[r2SCAN meta-GGA] NiSnSb₂ (nickel tin antimonide) (space group Immm, orthorhombic): density = 7.32 g/cm³, energy above competing phases = 39 meV/atom, cohesive energy = 3.36 eV/atom, states at Fermi level = 0.37 per eV per atom